DFT results

crystal & symmetry & theory & conventional cell volume (8 atoms) [Å³] \\
\hline
AuI & P42/ncm & rVV10 & 265.3 \\